Simulation summary

| Compound | Space group | Method | Highest polar longitudinal frequency [cm-1] |
|---|---|---|---|
| BaCa(CO₃)₂ | P321 | DFT-r2SCAN | 1557 |